DFT results

Calculations on TaErCa₂O₆ (Pc) with r²SCAN yield a unit cell volume of 258.8 Å³ and a number of atoms in the cell of 20.

Calculations on MoNb₂ZrN₄ (P3m1) with r²SCAN yield a cell volume V of 86.37 Å³ and a number of formula units Z of 1.

With r²SCAN, we obtain for Ca₂NH (P3̄m1) a cell volume V (4 atoms) of 64.84 Å³.

Calculations on HfPo₂ (P3̄m1) with r²SCAN+rVV10 yield a unit cell volume (3 atoms) of 99.33 Å³.

With PBE+U, we obtain for CsNiP3O9 (P-6c2) a cell volume (Z = 2) of 410.5 Å³ and a volume per atom of 14.66 Å³.

With SevenNet-l3i5 (machine-learned potential), we obtain for Zr₃HfO₈ (I4̄2m) a volume of the unit cell of 279.2 Å³ and a number of formula units Z of 2.

Calculations on Ni₂TaHg (P4/mmm) with GGA-PBEsol yield a unit cell volume (Z = 1) of 58.57 Å³.

With LDA, we obtain for β-Ti3Au (Pm-3n) a unit-cell volume of 124.5 Å³ and a number of formula units Z of 2.

With r²SCAN, we obtain for CdPb₄Se₂Te₃ (R3m) a unit-cell volume (hexagonal axes) of 1215 Å³ and a number of atoms in the cell of 30.

With r²SCAN, we obtain for RhSbO₄ (Imma) a conventional cell volume (24 atoms) of 328.1 Å³ and a volume per atom of 13.67 Å³.

Calculations on SnSc₂O₂ (I4/mmm) with r²SCAN yield a unit-cell volume of 170.8 Å³ and a number of formula units Z of 2.

With PBE+D3(BJ), we obtain for ReMoS₃Se (P6̄m2) a unit cell volume of 210.6 Å³, a number of formula units Z of 2 and a volume per atom of 17.55 Å³.

Calculations on GaMo₂B₂ (I4̄m2) with r²SCAN yield a unit cell volume (20 atoms) of 221.4 Å³ and a volume per atom of 11.07 Å³.

Calculations on MnO (Cmc2₁) with HSE (remark: doubtful: it relaxed to a cell whose proportions differ from the given one's by over 8%) yield a unit cell volume of 105.5 Å³ and a number of atoms in the cell of 8.

Calculations on Li₂NF (P6̄m2) with SevenNet-l3i5 (machine-learned potential) yield a cell volume V (8 atoms) of 76.42 Å³ and a volume per atom of 9.552 Å³.

Calculations on AlZnAgSc (F4̄3m) with PET-OMAD-S (machine-learned potential) yield a unit cell volume (16 atoms) of 264.3 Å³.